formula, symmetry, theory, result
BaNi2Si2O8, "P-3m1, #164", PBE+U, cell volume V 206.8 Å³; number of formula units Z 1
FrFeF6, R-3m, r2SCAN+rVV10, unit cell volume (hexagonal axes) 412.6 Å³; number of formula units Z 3
Mg2SO, P4/mmm, vdW-DF-C09, cell volume V 56.05 Å³; number of formula units Z 1; volume per atom 14.01 Å³
MoPbO2, "P3m1, #156", DFT-LDA, volume of the unit cell 54.89 Å³; number of atoms in the cell 4